{"formula": "Y2Se2S", "sg": "Immm, No. 71", "case": "for T = 600 K", "xc": "r2SCAN+rVV10", "frequency ω at which the normalized cumulative κL of 100 nm grains reaches 50% [cm-1]": 68, "frequency ω at which the normalized cumulative κL of 100 nm grains reaches 90% [cm-1]": 146}